With r2SCAN, we obtain for Mg3Mo2Al18 (Fd-3m) a rate of change of the top mode's frequency with pressure of 6.3 cm-1/GPa, a γ_i of the highest-frequency mode of 1.45, a lowest mode Grüneisen constant from 50 cm-1 upwards of 0.2 and a B of 98 GPa.

With the study of doping limits (r2SCAN, against HSE06's band edges), we obtain for O11Se2V2 (C2/c) an n-type Fermi-level pinning position below the conduction band edge of 0.58 eV.

Calculations on Al3TaTi2 (Pmmm) with r2SCAN yield an electron-phonon resistivity at 300 K of 19.9 μΩ·cm.

Calculations on a Mo5Si2Ti(110) slab (P-4m2) (top layer a half layer of Si, then 2 Mo) with r2SCAN yield a perpendicular relaxation of the outermost silicon atoms away from the slab's central plane of -0.22 Å.

Calculations on F12Hf3K2O (R-3m) (at a temperature of 600 K) with r2SCAN yield a phonon thermal conductivity (κ_ph) of 1.1 W/mK, an isotopically pure lattice thermal conductivity of 1.1 W/mK, a lattice thermal conductivity at a grain size of 100 nm of 1.0 W/mK, a lattice thermal diffusivity of 0.36 mm²/s, an isochoric volumetric heat capacity of 2.93 MJ/(m³ K) and a heat-capacity-weighted anharmonic phonon linewidth as a percentage of frequency of 7.8.

With r2SCAN, we obtain for Mn4Pd4Pt5 (I4/m) an average Bader charge of Mn of 1.00 e, an average Bader charge of Pd of -0.27 e and an average Bader charge of Pt of -0.58 e.

With r2SCAN+rVV10, we obtain for Ba2Zn2SnAs4 (C2/m) a Zn quadrupolar coupling constant C_Q (absolute value) of 12.0 MHz, a maximum zinc nuclear quadrupole resonance (NQR) frequency of 3.38 MHz, a main component V_zz of the EFG tensor at Sn of 6.88 ×10²¹ V/m² and an EFG asymmetry parameter η at the Sn site of 0.16.

With r2SCAN, we obtain for In5LaRh (P4/mmm) a mean onsite force constant of the lanthanum atoms of 126 N/m, a mean onsite force constant of the rhodium atoms of 122 N/m and a mean onsite force constant of the indium atoms of 81 N/m.